First-principles data

[rev-vdW-DF2] LiMgPtSb (F-43m): conventional cell volume = 275.8 Å³, number of formula units Z = 4
[vdW-DF-cx] CaCdSe2 (P4/mmm): conventional cell volume = 97.94 Å³, number of formula units Z = 1